DFT (r2SCAN) predicts that YMnIn<sub>5</sub> (P4/mmm, no. 123) has a net moment of 0.00 μB per formula unit. HISS gives Fe<sub>4</sub>ZnGa (C2/m, no. 12) a magnetic moment of 10.78 μB per formula unit. DFT (PBEsol) gives Y4C5 (Pbam) a net moment per formula unit of 0.00 μB. DFT (r2SCAN) predicts that CeY<sub>3</sub>N<sub>4</sub> (Cmmm, no. 65) has a net moment of 0.00 μB/formula unit. DFT (r2SCAN) predicts that Cu3PaS4 (P-43m) has a net moment of 0.00 μB/formula unit. DFT (r2SCAN) gives SbNi3F12 (Im-3m) (remark: another spin order may be lower) a net moment of 5.01 μB/formula unit. DFT (r2SCAN) predicts that AlPO<sub>4</sub> (P4<sub>2</sub>/mmc, no. 131) has a total spin moment per formula unit of 0.00 μB. r²SCAN+rVV10 gives K3TaTe5 (P-62m) a magnetic moment per formula unit of 0.00 μB. r²SCAN0 predicts that Ba<sub>7</sub>HgAl<sub>16</sub>O<sub>32</sub> (P1, no. 1) has a magnetic moment per formula unit of 0.00 μB. r²SCAN+rVV10 predicts that HgBe<sub>2</sub>Se<sub>3</sub> (C222<sub>1</sub>, no. 20) has a magnetic moment per formula unit of 0.00 μB. DFT (r2SCAN) predicts that LaPS<sub>3</sub> (Pna2<sub>1</sub>, no. 33) has a magnetic moment of 0.00 μB per formula unit. r²SCAN0 gives fluorite-type MgF<sub>2</sub> (Fm-3m, no. 225) a net moment of 0.00 μB/formula unit. r²SCAN+rVV10 predicts that Ba<sub>5</sub>InSe<sub>6</sub> (C2/m, no. 12) has a magnetic moment of 0.00 μB per formula unit. HSE12s predicts that NpTe (Fm-3m) (remark: doubtful: the run may have ended in a false, metastable or unconverged electronic or spin state; other calculations of this phase find no net moment) has a total magnetic moment of 4.13 μB per formula unit. LAK gives TiVO4 (P21/c) (remark: other calculations of this phase find no net moment) a total spin moment of 1.00 μB per formula unit. DFT (r2SCAN) gives Sc<sub>2</sub>TcPt (Fm-3m, no. 225) a total magnetic moment of 0.00 μB per formula unit. DFT (r2SCAN) predicts that SrAl<sub>2</sub>Si<sub>2</sub>O<sub>8</sub> (P-3c1, no. 165) has a magnetic moment of 0.00 μB per formula unit. DFT (r2SCAN) predicts that Li<sub>2</sub>VO<sub>2</sub> (P-3m1, no. 164) has a magnetic moment of 0.00 μB per formula unit. PBE+U predicts that CuMnF6 (P42nm) (remark: another spin order may be lower) has a magnetic moment of 2.0 μB per formula unit. DFT (r2SCAN) gives Mn<sub>2</sub>GaC (R-3m, no. 166) a net moment of 0.00 μB/formula unit. DFT (r2SCAN) gives Hf<sub>4</sub>RuCo (P4/mmm, no. 123) (remark: another spin order may be lower) a total spin moment of 1.06 μB per formula unit. r²SCAN+U gives CuMgV2O6 (P-1) (remark: the magnetic order is undecided) a net moment per formula unit of 1.0 μB. r²SCAN+rVV10 gives BiCd<sub>2</sub>AlO<sub>6</sub> (P2<sub>1</sub>/c, no. 14) a net moment of 0.00 μB/formula unit. hybrid DFT (HSE06) gives SrMn<sub>2</sub>SiGe (Cmcm, no. 63) (remark: another spin order may be lower) a total magnetic moment of 8.44 μB per formula unit. PBEsol+SOC gives ZnMnP (P4/nmm) (remark: other calculations of this phase find no net moment) a net moment per formula unit of 1.85 μB. DFT (r2SCAN) predicts that AgAu<sub>3</sub>Bi<sub>2</sub> (R-3m, no. 166) has a total magnetic moment of 0.00 μB/formula unit. PBE0 predicts that Eu<sub>2</sub>O<sub>2</sub>(SO<sub>4</sub>) (C2/c, no. 15) has a magnetic moment of 12.00 μB per formula unit. DFT (PBEsol) predicts that Co<sub>4</sub>SiGe (Pmn2<sub>1</sub>, no. 31) has a net magnetic moment of 1.03 μB per formula unit. r²SCAN+rVV10 predicts that AlO(NO<sub>3</sub>) (Pbca, no. 61) has a magnetic moment per formula unit of 0.00 μB. DFT (r2SCAN) gives NiIr<sub>2</sub>Cu (C2/m, no. 12) a total spin moment of 1.49 μB/formula unit. DFT (r2SCAN) gives RbZnAlF6 (Imma) a total magnetic moment per formula unit of 0.00 μB. DFT (PBE) gives CsNbF6 (Cmcm) a net magnetic moment of 0.00 μB per formula unit.